Simulation summary

F1 H2 K1 Na2 (Amm2, No. 38) by HSE06 hybrid DFT (remark: doubtful: it includes the strain energy of another functional's geometry) → ΔH_mix relative to K3H2F (I4/mmm) and Na3H2F (I4/mmm) 44.53 meV per atom